First-principles data

Q: What does v2-sregTM give for a (110) film of Fe5CoNi4 (about 8 Å thick ({310} on the underlying tetragonal axes), with Mn for the outermost Fe)?
A: The net magnetic moment is 1.9 μB per atom.

Task: estimate the r2SCAN+rVV10 result for monoclinic PaOBr [C2/m].
Answer: net magnetic moment 0.0 μB per atom

Task: estimate the GGA-PBEsol result for the tetragonal Fe2PtNi(100) surface [I4/mmm] (5.5 Å thick).
Answer: net magnetic moment 1.8 μB per atom

Q: What does r²SCAN give for hexagonal VSe2 [P63/mmc]?
A: The net magnetic moment is 0.3 μB per atom.

Task: estimate the r2SCAN+U result for Co2As2O5 [P-1] (remark: the magnetic order is undecided).
Answer: net magnetic moment 0.3 μB per atom

Task: estimate the r2SCAN+rVV10 result for LaSn2 [Cmmm].
Answer: net magnetic moment 0.0 μB per atom

Task: estimate the r²SCAN result for tetragonal V2CrNi9 [P4/mmm].
Answer: net magnetic moment 0.4 μB per atom

Q: What does r2SCAN+U give for cubic MoF3 [Pm-3m]?
A: The net magnetic moment is 0.0 μB per atom.

Q: What does LDA give for rhombohedral Bi4Te2Se [R-3m]?
A: The net magnetic moment is 0.0 μB per atom.

Q: What does r²SCAN give for monoclinic FeNi4Zn [C2/m]?
A: The net magnetic moment is 0.8 μB per atom.

Task: estimate the GGA-PBEsol result for the tetragonal CaMnSb2(101) surface [P4/nmm] (11.9 Å thick) (remark: not the ground state).
Answer: net magnetic moment 0.6 μB per atom

Q: What does r²SCAN give for the tetragonal Mn3B2(101) surface [P4/mbm] (5.1 Å thick)?
A: The net magnetic moment is 1.2 μB per atom.